DFT results

La3NiPt2Zn3 [P-62m] by r2SCAN → unscreened plasma energy of the conduction electrons 3.67 eV, smallest principal Drude plasma energy ħω_p 3.13 eV, energy of the lowest plasmon mode 12.81 eV, LSPR quality factor −ε′/ε″ (λ = 633 nm) 0.35, solar absorptance at zero transmittance 39 %, T_vis of a 10 nm film 30 %
BaMnF4 [Cmc21] by rVV10, Reuss's bound, as under hydrostatic pressure → K_0 50 GPa